HSE06 + spin-orbit coupling run on Ba6Ge2NF (P21/c), conduction-band electrons finished: thermoelectric power at 300 K and a carrier density of 1e+18 cm⁻³ = -418 μV K⁻¹, thermoelectric power at 300 K and a carrier density of 1e+19 cm⁻³ = -227 μV K⁻¹, thermoelectric power at 300 K and a carrier density of 1e+20 cm⁻³ = -83 μV K⁻¹, thermoelectric power at 300 K and a carrier density of 1e+21 cm⁻³ = -40 μV K⁻¹
r²SCANh run on CaAgAs (P63mc), on the lattice of CaAgSb finished: theoretical minimum vertical band gap = 0.426 eV
r2SCAN run on Ca2GaAlO5 (Cmc21) finished: gallium 4s occupation number per atom = 0.6, occupied Ga 4s band centre relative to the VBM = -5.48 eV, gallium 4p occupation number per atom = 0.8, occupied Ga 4p band centre relative to the VBM = -3.20 eV, aluminum 3p occupation number per atom = 0.7, occupied Al 3p band centre relative to the VBM = -3.52 eV
r²SCAN with HSE06 band edges run on hafnium disulfide (Fd-3m), Cl-for-S substitution, at the defect's most favorable μ limit (remark: Its formation energy is below zero at every Fermi level, so either the crystal takes up this defect in bulk, or a competing phase that would limit it isn't listed) finished: formation energy (EF = Eg/2) = -0.88 eV
r2SCAN run on Sr5Ga2Ge (I4/mcm), (103) surface finished: surface formation energy = 0.58 J/m²
MACE-MPA-0+D3(BJ) (machine-learned potential) run on Cd5ZnS2Te4 (P1), neutral S vacancy (next to 4 Cd), 24-atom cell, from the pure elements finished: formation energy E_f = 2.51 eV
derived from G0W0@HSE06 run on Ba2ZnSe3 (Pnma) finished: ΔEg (G₀W₀ − HSE06) = 0.74 eV
r²SCAN with HSE06 band edges run on SrZn2As2 (P-3m1), Fe-for-Zn substitution finished: zero-phonon line energy E_ZPL for capture of a hole by the defect with charge -1 = 0.85 eV, Franck–Condon relaxation energy on hole trapping by the -1 charge state = 0.21 eV, average vibrational quantum for hole capture by a center of charge -1 = 20 meV, Huang–Rhys factor S (lower bound, hole capture, q = -1) = 10.1, classical hole capture barrier (q = -1) = 0.51 eV, Eem (radiative h⁺ capture, initial charge -1) = 0.65 eV
HSE06 run on Sr6YFe(BO3)6 (R-3), (11-20) surface, ending in SrO over Sr, from the bulk band edges finished: surface ionization potential (IP) = 4.96 eV
r2SCAN run on crystalline AlTi on top of a-HfO2, with 4.5 O/nm² at the interface (remark: a learned potential made the glass) finished: Φm,vac (separated metal slab) = 4.281 eV, work of separation W_sep without relaxation = 3.157 J/m²
r2SCAN run on Li2Nb3O6 (P-31m) finished: surface energy weighted by Wulff facet area fractions = 0.70 J/m², percentage area of the main crystallographic form in the equilibrium habit = 65 %, equilibrium morphology flatness = 3.74, elongation of the Wulff shape = 1, degree of sphericity of the equilibrium crystal habit = 0.68, formation energy at a particle size of 5 nm = -2.504 eV per atom
r²SCAN+rVV10 run on La4GePS2 (P2/m) finished: N(EF) = 0.27 per eV per atom
r²SCAN+rVV10 run on P63/mmc Ti2AlN(0001) on P42/nmc ZrO2(001) (remark: this method failed a lab check: work of separation) finished: ideal work of separation = 3.34 J/m²
r²SCAN+rVV10 run on Cs6AuH3F2 (C2/m) finished: electron effective mass along b = 0.27 m₀, me* along c = 0.54 m₀, electron effective mass m* parallel to the reciprocal axis a* = 7.9 m₀
r2SCAN run on Am8Sb3O8 (C2/m) finished: intraband plasma frequency = 2.15 eV, √⟨v_F²⟩ = 2.12 ×10⁵ m/s, ρλ = 44.6 ×10⁻¹⁶ Ω m², smallest intraband plasma frequency = 0.60 eV, maximum plasma frequency = 3.62 eV, best-axis ρλ = 21.0 ×10⁻¹⁶ Ω m²
r²SCAN+D3(BJ) run on Hf3S2SeTe3 (Cm), neutral Te vacancy (site 3 of 3), supercell of 27 atoms finished: DOS within ~0.4 eV of EF = 0.357 states/eV per atom
r2SCAN run on Zr6PtSn2 (P-62m) finished: rigidity modulus = 56.1 GPa, Young's modulus = 146 GPa, Poisson's ratio = 0.30, calculated density = 8.16 g/cc, bulk modulus (K) = 119 GPa, A^U = 0.66
r²SCAN+rVV10 run on Hg3SeS2 (Cmc21) (remark: without LO-TO splitting) finished: highest Γ-point phonon frequency = 278 1/cm
r²SCAN+U run on KMoP2O7 (P21/c) finished: theoretical band gap = 4.56 eV
DD-RSH-CAM run on AgScSe2 (P-3m1), Ag self-interstitial finished: charge-state transition level (+/0) referenced to the VBM = 1.70 eV, donor ionization energy (+/0) = 0.02 eV
r2SCAN run on Co4Ni7Ir (P-1) finished: intraband plasma frequency = 4.69 eV, √⟨v_F²⟩ = 3.27 ×10⁵ m/s, ρλ = 9.42 ×10⁻¹⁶ Ω m², smallest intraband plasma frequency = 4.48 eV, maximum plasma frequency = 4.98 eV, best-axis ρλ = 8.18 ×10⁻¹⁶ Ω m²
r2SCAN run on Sc5RuAu4 (P4/mmm) finished: intraband plasma frequency = 5.03 eV, √⟨v_F²⟩ = 5.47 ×10⁵ m/s, ρλ = 11.5 ×10⁻¹⁶ Ω m², smallest intraband plasma frequency = 4.96 eV, maximum plasma frequency = 5.18 eV, best-axis ρλ = 11.5 ×10⁻¹⁶ Ω m²
HSE06 + spin-orbit coupling run on TlCu3Se2 (C2/m), conduction-band electrons finished: thermoelectric power at 900 K and a carrier density of 1e+18 cm⁻³ = -210 μV K⁻¹, thermoelectric power at 900 K and a carrier density of 1e+19 cm⁻³ = -389 μV K⁻¹, thermoelectric power at 900 K and a carrier density of 1e+20 cm⁻³ = -247 μV K⁻¹, thermoelectric power at 900 K and a carrier density of 1e+21 cm⁻³ = -95 μV K⁻¹
optPBE-vdW run on Y3FeNi2 (P4/mmm) finished: atomic volume = 19.1 A^3/atom